{"compound": "monoclinic Mg3Ta4O12F2", "space_group": "P2_1/c, monoclinic", "system": "(110) face", "method": "r2SCAN meta-GGA", "surface energy γ [J/m²]": 1.1}